First-principles data

DFT (PBEsol) predicts that Cs₃TlF₆ (I4/mmm, tetragonal) has a ΔEf of -2.40 eV/atom. As measured, Bi2Se3 (R-3m) has a band gap of 0.27 eV (tetradymite, 298 K). HSE06 hybrid DFT gives rhombohedral Bi2Se3 (R-3m) a theoretical direct gap Eg^dir of 0.82 eV. r²SCAN+U gives InGa₂MoO₆ (C2/c, monoclinic) an In-site Vzz of 5.96 ×10²¹ V/m², an asymmetry parameter of the electric field gradient at In of 0.81, an absolute value of eQV_zz/h at the indium nucleus of 111 MHz, a highest-frequency In NQR line of 17.5 MHz, a Ga-site Vzz of -4.24 ×10²¹ V/m² and an asymmetry parameter of the electric field gradient at Ga of 0.57. r2SCAN meta-GGA gives Ag₂Zn₃Al₃ (R32, rhombohedral) a volume of 15.8 Å^3/atom. r2SCAN meta-GGA gives Mg5InAl (P4/mmm) an imaginary part of the interband dielectric function at 3 eV of 7.1 and an imaginary part of the interband dielectric function at 5 eV of 1.1. r2SCAN meta-GGA gives Ag5GeO4 (P21/c) a Ge-site Vzz of 2.05 ×10²¹ V/m², an asymmetry parameter of the electric field gradient at Ge of 0.22, an absolute value of eQV_zz/h at the germanium nucleus of 9.71 MHz and a highest-frequency Ge NQR line of 1.61 MHz. r²SCAN+rVV10 gives YAlSe₃ (Cmc2₁, orthorhombic) (evaluated at temperature T = 600 K) a phonon thermal conductivity (κph) of 1.8 W/(m K), a lattice thermal conductivity without isotope scattering of 1.9 W/(m K), a κL at 100 nm grain size of 1.4 W/(m K), a lattice thermal diffusivity (D_lat) of 1.2 mm²/s, a CV per unit volume of 1.48 MJ/(m³ K) and a heat-capacity-weighted mean anharmonic linewidth relative to frequency (%) of 3.4. r2SCAN meta-GGA predicts that ScOsB₂ (Pnma, orthorhombic) has a Sc-site Vzz of 1.31 ×10²¹ V/m², an asymmetry parameter of the electric field gradient at Sc of 0.70, an absolute value of eQV_zz/h at the scandium nucleus of 6.98 MHz, a highest-frequency Sc NQR line of 1.42 MHz and a B-site Vzz of -0.57 ×10²¹ V/m².